First-principles data

Formula & Symmetry & Method & Remark & Magnetic moment per atom [Bohr magnetons per atom] \\
\hline
6H-silicon carbide & - & r²SCAN+rVV10 & - & 0.00 \\
thorium monoxide & #225 & GGA-PBE & - & 0.00 \\
KAuSe & #63 & GGA-PBE & - & 0.00 \\
LaCdFe2O6 & #26 & r²SCAN+U & the magnetic order is undecided & 0.00 \\
CsSnBi & Pnma & GGA-PBE & - & 0.00 \\
Li3MgTeCl3 & R3m & r²SCAN+rVV10 & - & 0.00 \\
SrZnCl4 & #88 & r²SCAN+rVV10 & - & 0.00 \\
chromium antimonate & #65 & r²SCAN & - & 0.00 \\